Calculations on a dilute Al dopant in cubic AgCu7 in Fm-3m, #225 with r2SCAN (remark: it replaces Ag; with a chemical potential of 0.0 eV for the replaced atom) yield a solution enthalpy referenced to the pure solute element of -1.28 eV.